DFT results

Within DFT-r2SCAN, yttrium scandate in No. 148 is found to have an elastic constant C15 of 15.3 GPa.

Within DFT-r2SCAN, Mn2WSe4 in No. 1 (300 K) is found to have a phonon thermal conductivity in the a direction inside one 100 nm grain of 2.0 W/(m·K), a lattice thermal conductivity along the b axis within a single 100 nm grain of 1.8 W/(m·K) and a grain-interior phonon thermal conductivity parallel to c at 100 nm grain size of 1.5 W/(m·K).

VOCl3 in No. 62 was studied in r²SCAN + SOC, where its SOC-corrected r2SCAN band gap equals 2.84 eV.

BaRu2BP in No. 107 was studied in DFT-r2SCAN, where its volume-specific absorption cross-section σ_abs/V of a small sphere in H₂O (400–700 nm) equals 15 μm²/μm³ and its volume-specific absorption cross-section σ_abs/V of a small sphere in H₂O (700–1350 nm) equals 6.3 μm²/μm³.

Within DFT-r2SCAN, Al5S8 in No. 216 is found to have an a-axis length of 9.884 Å.

Mg2Pd5Si in No. 55 was studied in DFT-r2SCAN, where its mean Bader charge on magnesium atoms equals 1.61 e, its mean Bader charge on palladium atoms equals -0.77 e and its mean Bader charge on silicon atoms equals 0.61 e.

Cu2HgTiS2Se2 in No. 42 was studied in SevenNet-0 (machine-learned potential), where its lowest optical phonon frequency at Γ (imaginary shown as negative) equals 28.53 cm-1.

TaRuCoGa in No. 216 (-2% biaxial strain parallel to (111)) was studied in DFT-HSE06, where its magnetic moment per atom equals 0.25 Bohr magnetons per atom.

Within DFT-r2SCAN, Ta14WIr in No. 65 is found to have an elastic constant C11 of 326 GPa, an elastic constant C12 of 168 GPa, an elastic constant C13 of 164 GPa, an elastic constant C22 of 320 GPa, an elastic constant C23 of 168 GPa and an elastic constant C33 of 327 GPa.

Within r²SCAN+rVV10, C12H16Br2CuN4O4 in No. 14 is found to have a copper electric field gradient (V_zz) of -14.4 ×10²¹ V/m², a Cu quadrupolar asymmetry parameter η_Q of 0.23, an absolute value of eQV_zz/h at the copper nucleus of 76.8 MHz, a position of the highest-frequency peak in the copper NQR spectrum of 38.7 MHz, a bromine electric field gradient (V_zz) of -5.04 ×10²¹ V/m² and a Br quadrupolar asymmetry parameter η_Q of 0.66.

the Ga2O3 (01-12) [R-3c]/Al2O3 (01-12) [R-3c] interface, fit 2 was studied in r²SCAN+rVV10 (remark: this method missed its lab check), where its valence band lineup (Ga2O3 measured from Al2O3) equals 0.28 eV and its conduction band lineup (Ga2O3 measured from Al2O3) equals -3.38 eV. Measurements on the interface of Al2O3 with Ga2O3 find a conduction band offset of 1.9 eV (Al2O3's edge is the higher, single crystal, gamma-Al2O3 by PLD, XPS Kraut method). Measurements on the interface of Ga2O3 with Al2O3 find a valence band offset of 0.86 eV (Al2O3's edge is the higher, film, sputtered Al2O3, type II, XPS).

Within DFT-r2SCAN, ZrNbGe in I4/mmm is found to have a heat of formation of -0.78 eV atom⁻¹.

Ta5Mo4Au in P4/mmm was studied in DFT-r2SCAN (remark: metallic, and in good metals electrons carry most of the heat), where its K/μ equals 3.35, its compressional wave velocity equals 4.69 km/s, its transverse elastic wave velocity v_t equals 2.17 km/s, its average acoustic velocity equals 2.44 km/s, its Debye characteristic temperature equals 283 K and its minimal lattice thermal conductivity (k_min) equals 0.76 W/(m·K).

The (103) surface plane of OsTe3 in No. 58 was studied in r²SCAN+rVV10, where its surface energy γ equals 0.69 J m-2.

K2CeHgS4 in No. 10 was studied in r²SCAN+rVV10, where its hull distance equals 63 meV atom⁻¹, its atomisation energy per atom equals 3.79 eV atom⁻¹, its density ρ equals 4.39 g/cm3 and its formation energy with SOC equals -1.388 eV atom⁻¹.

A Mn atom occupying a Zr lattice site (site 1 of 3) in HfZr2Co3 in No. 164 (substituted fraction x = 1/12) was studied in DFT-r2SCAN, where its density of electronic states g(E) within roughly 0.4 eV on either side of the Fermi level equals 0.492 states/eV per atom, its near-E_F spin polarization equals 58.22 %, its net spin magnetisation per cell equals 20.58 μ_B and its highest spin magnetic moment among all atomic sites equals 3.906 μ_B.

Within r²SCAN+SOC, Pd7PbP2 in No. 139 is found to have a theoretical bandgap of 0.00 eV.

PtCrPaO6 in No. 163 was studied in DFT-r2SCAN, where its m_h* (ab plane) equals 11 m_e.

Within DFT-PBEsol, CuAg2C3N3Se2S in No. 8 is found to have a heat of formation of 0.31 eV atom⁻¹.

The (10-1) surface plane of pseudowollastonite-type strontium metasilicate was studied in DFT-r2SCAN, where its surface energy γ equals 0.73 J m-2.

Y5MgRh6 in No. 71 was studied in DFT-r2SCAN, where its volume-specific absorption cross-section σ_abs/V of a small sphere in H₂O (400–700 nm) equals 24 μm²/μm³ and its volume-specific absorption cross-section σ_abs/V of a small sphere in H₂O (700–1350 nm) equals 5.9 μm²/μm³.

Sr5Ga2Sb in I4/mcm was studied in DFT-r2SCAN, where its elastic constant C11 equals 53.5 GPa, its elastic constant C12 equals 16.0 GPa, its elastic constant C13 equals 21.2 GPa, its elastic constant C33 equals 37.8 GPa, its elastic constant C44 equals 23.6 GPa and its elastic constant C66 equals 23.7 GPa.

Within DFT-r2SCAN, the (331) surface plane of Heusler Cu2TiIn is found to have a surface energy γ of 1.59 J m-2.

Within r²SCAN+U+rVV10, C5H6MnN2O6 in No. 14 is found to have a largest sphere-integrated spin magnetic moment of 4.24 μ_B and an energy change from the most favourable altermagnetic order to the most favourable competing order of -0.1 meV per magnetic atom.